Calculated properties

- Mn2CoZnC (P4/mmm): PBE volume of the unit cell (Z = 1) 55.40 Å³
- CoPd5GeSi2 (Amm2): SOGGA11 volume of the unit cell 262.6 Å³, number of atoms in the cell 18